Calculated properties

IrAs3 (space group Im-3) was studied in PBEsol, where its unit-cell volume equals 610.6 Å³ and its number of formula units Z equals 8. Within r2SCAN, Mo3B2C (space group Cmmm) is found to have a unit-cell volume of 125.3 Å³ and a number of formula units Z of 2. Ba2CuWO6 (barium copper tungsten oxide) (space group I4/mmm) was studied in r2SCAN+U, where its unit-cell volume equals 269.8 Å³ and its number of atoms in the cell equals 20. CaNi2Ga intermetallic (space group R-3m) was studied in rSCAN, where its unit-cell volume (hexagonal axes) equals 213.8 Å³ and its number of formula units Z equals 3. Within r2SCAN, BaMoAgP3 (space group P4/mmm) is found to have a unit-cell volume (12 atoms) of 252.1 Å³. CeRe2 intermetallic (space group Fd-3m) was studied in PBE, where its unit-cell volume equals 459.6 Å³ and its number of atoms in the cell equals 24. YSc3B4O12 (space group P-1) was studied in r2SCAN, where its unit-cell volume (Z = 1) equals 209.4 Å³. Within LDA, dinickel boride (Ni2B) (space group I4/mcm) is found to have a unit-cell volume of 99.01 Å³ and a number of formula units Z of 4. Within optB88-vdW, TaPd6Sb (tantalum palladium antimonide) (space group P4/mmm) is found to have a unit-cell volume of 129.3 Å³ and a number of formula units Z of 1. Within HSE06, TiNi3 (space group Fmmm) is found to have a unit-cell volume (16 atoms) of 182.5 Å³. Sr2ZnP2 (strontium zinc phosphide) (space group I4/mmm) was studied in rev-vdW-DF2, where its unit-cell volume (Z = 2) equals 295.6 Å³ and its volume per atom equals 29.56 Å³. Pt2IrNiSi4 (platinum iridium nickel silicide) (space group Pm) was studied in MACE-MPA-0 (machine-learned potential), where its unit-cell volume (Z = 1) equals 114.6 Å³.